Simulation summary

r2SCAN+rVV10 predicts that bismuth aluminum selenide (BiAlSe) [P21/m] (at 300 kelvin) has a cubic force at classical thermal amplitudes (% of harmonic) of 17, a four-phonon percentage of the total scattering rate of heat-carrying phonons of 9 and a Wigner coherence term as a percentage of total κL of 1.
r2SCAN+rVV10 shifted to the HSE06 gap gives S4 Si1 Sn2 [P21/m] a static index of refraction (electronic only) of 2.82, a high-frequency dielectric constant ε∞ of 7.93, a refractive index at 589 nm of 3.15, a birefringence in the long-wavelength limit of 0.128, a Δn(589 nm) of 0.267 and a direct absorption onset at α = 1 μm⁻¹ of 2.50 eV.
r2SCAN predicts that Rb2K3NpO6 [C2/m] has an energy above hull (E_hull) of 11 meV/atom, a cohesive energy of 4.31 eV per atom, a crystal density of 4.46 g/cc and a formation energy per atom including spin-orbit coupling of -2.221 eV per atom.
r2SCAN+rVV10 predicts that rubidium lithium protactinium sulfide (Rb3LiPa3S8) [R-3m] has a heat of formation of -1.74 eV per atom.
rVV10 predicts that silicon tetrabromide (SiBr4) [C2/c] (at 8 GPa) has an electron band mass of 1.07 m_0.
HSE06 gives lithium lutetium titanium oxide (LiLuTi2O6) [Pnma] a calculated E_gap of 4.61 eV.
r2SCAN with HSE06 band edges gives a TaNi2 contact to β-Ga2O3(100) (remark: this method failed its lab check) a φBn of 0.36 eV and a φBp of 3.82 eV.
PET-MAD-S 1.6 (machine-learned potential) predicts that Bi substituting for Mo (site 3 of 3) in HfMoN2 [P312] (1 in 9) has a substitutional energy of 5.19 eV.